Calculated properties

Compound  Space group  Case  Method  Remark  Result
AgCsMgTe2  I-4m2, No. 119  -  r²SCAN+rVV10  -  electron density of states mass 0.20 m_e; effective density of conduction states at 300 K 2.3e+18 per cm³; distance to the next conduction band 0.55 eV; hole mass 0.91 m_e; hole density of states mass 3.0 m_e; effective density of valence states at 300 K 1.3e+20 per cm³
Ga2In6O8Pt  Fm-3m, No. 225  -  DFT-r2SCAN  -  mean Bader basin volume (Pt) 25.7 Å³; mean Bader basin volume (In) 16.4 Å³; mean Bader basin volume (Ga) 9.1 Å³; mean Bader basin volume (O) 13.8 Å³
GeHfTe4  Cmc21, No. 36  -  r²SCAN+rVV10  -  field gradient Vzz (Hf) -8.28 ×10²¹ V/m²; field gradient's asymmetry (Hf) 0.13; quadrupole coupling size (Hf) 675 MHz; highest NQR line (Hf) 144 MHz; field gradient Vzz (Ge) -12.1 ×10²¹ V/m²; field gradient's asymmetry (Ge) 0.27
Fm-3m CdO(100) on R-3c IrF3(10-11)  -  -  r²SCAN+rVV10  -  work of separation 1.53 J/m²; shortest distance across 1.93 Å; interface dipole -3.35 eV
CoNiPdPt  I-4m2, No. 119  -  DFT-r2SCAN  -  reflectance (450 nm) 68 %; reflectance (550 nm) 70 %; reflectance (633 nm) 68 %; reflectance (650 nm) 68 %
BO5SiY  P31, No. 144  -  DFT-r2SCAN  -  elastic constant (C15) -2.5 GPa
NdTa2Zr3  C2/m, No. 12  -  DFT-r2SCAN  -  density 9.28 g/cm³; energy above competing phases 78 meV/atom; states at Fermi level 1.11 per eV per atom
NiO12Ra2Te3  R-3m, No. 166  -  DFT-HSE06  -  sizes of the largest moments within atomic spheres (Ni) 1.73 μB
Ga2Rh3Y  P6/mmm, No. 191  -  DFT-r2SCAN  -  absorption of a small sphere in water (400 to 700 nm) 21 μm²/μm³; absorption of a small sphere in water (700 to 1350 nm) 4.1 μm²/μm³
CaAu4Cd2  I4/mmm  -  DFT-r2SCAN  -  resistivity at 300 K (a) 12 μΩ cm; resistivity at 300 K (c) 17 μΩ cm
FeGa2S4  I-4  -  DFT-HSE06  -  calculated least direct gap 3.05 eV
CrLaS3  Pnma, No. 62  at 300 K  DFT-r2SCAN  -  frequency below which heat is carried (50%) 61 cm-1; frequency below which heat is carried (90%) 169 cm-1
BeCdSe2  Cm, No. 8  holes  HSE06 + spin-orbit coupling  -  highest power factor over relaxation time (300 K) 5.7 ×10¹⁰ W/(m K² s); highest power factor over relaxation time (600 K) 17 ×10¹⁰ W/(m K² s); highest power factor over relaxation time (900 K) 29 ×10¹⁰ W/(m K² s)
La3SSe2  Immm, No. 71  -  r²SCAN+rVV10  -  resistivity times mean free path along worst axis 16.8 ×10⁻¹⁶ Ω m²
C16H16N4O6S2  P-1, No. 2  -  r²SCAN+rVV10  -  energy above hull 206 meV/atom; cohesive energy 4.93 eV/atom; density 1.68 g/cm³
DyO2PmSe  P21/m, No. 11  -  r²SCAN shifted to the HSE06 gap  -  refractive index at 589 nm (perpendicular to the bc plane) 2.24; refractive index at 589 nm (along b) 2.29; refractive index at 589 nm (along c) 2.39
K2O7SrTa2  I4/mmm, No. 139  -  r²SCAN with the gap of HSE06, with independent particles  -  highest principal long-wave refractive index 1.96; energy of the single oscillator that stands for its dispersion 9.3 eV
Ga2Se2Te2Zn  P1, No. 1  -  r²SCAN and r²SCAN+rVV10  -  electronic permittivity 8.04; ionic permittivity 2.87; refractive index 2.83; birefringence 0.119; reflectance below the gap 0.229; electronic polarisability 31.5 Å³ per formula unit
Br4CaGe  C2, No. 5  -  r²SCAN+rVV10  -  electron effective mass 0.59 electron masses
Ba3NiRuSbO9  P-3m1  -  r²SCAN+U shifted to the HSE06 gap  -  calculated onset above band gap 0.27 eV; onset of direct absorption at 10 per μm 3.13 eV; direct absorption at 589 nm 0.00 per μm; efficiency of an ideal solar cell 0.5 μm thick by direct absorption 5.6 %
amorphous Ge17In17Ga14Te52  -  -  r²SCAN with HSE06's shift  a learned potential made the glass; this method failed a lab check: Tauc gap, between like materials  calculated Tauc gap 0.460 eV
Ba6Cl3RhS2  C2/m, No. 12  -  r²SCAN+rVV10  -  volume 32.6 Å³ per atom
Ag4Sc  I4/m, No. 87  -  DFT-r2SCAN  -  mean Bader basin volume (Sc) 11.2 Å³; mean Bader basin volume (Ag) 19.4 Å³
AlCaY  P63/mmc, No. 194  -  DFT-r2SCAN  -  interband ε2 (0.5 eV) 25; interband ε2 (0.75 eV) 28; interband ε2 (1 eV) 34; interband ε2 (1.25 eV) 45; interband ε2 (1.5 eV) 26; interband ε2 (2 eV) 16
Ge28Sb12Si8Te52 glass  -  -  r²SCAN with HSE06's shift  a learned potential made the glass  refractive index at 1550 nm 4.312
Ag2Cr2PS6  C2/m, No. 12  -  r²SCAN + spin-orbit coupling  -  magnetic anisotropy energy 0.010 meV per magnetic atom
La2MgNi4Si3  P-4m2, No. 115  -  DFT-r2SCAN  -  nearest neighbours (Ni–Si) 2.36 Å; nearest neighbours (Mg–Ni) 2.48 Å; nearest neighbours (La–Ni) 3.14 Å
CaCrAs2  R-3m  -  DFT-r2SCAN  -  colour CIELAB (L*) 68; colour CIELAB (a*) -2; colour CIELAB (b*) -1; colour CIELAB (C*) 3
Br2Cl2In2Pb  C2/m, No. 12  -  r²SCAN+rVV10  -  lowest optical phonon at the zone centre (negative if imaginary) 26.26 cm⁻¹
Ag3NbNiO5  P21, No. 4  -  r²SCAN+U  the magnetic order is undecided  largest atomic moment 1.68 μB; magnetisation 0.04 T; lead of parallel spins over the best other order 0.0 meV per magnetic atom
perovskite NaO3Os  -  -  AM05  in its own antiferromagnetic order  magnetic moment 0.00 μB per atom
Sb16Te69Se15 glass  -  -  r²SCAN+rVV10  a learned potential made the glass; this method failed its lab check; its conductivities tend to be low  Allen-Feldman thermal conductivity (600 K) 0.150 W/(m K)